First-principles data

- tetragonal Sc6AlGaO (#131): OFR2 (remark: doubtful: it includes the strain energy of another functional's geometry) energy relative to the F-43m ordering 0.053 meV/atom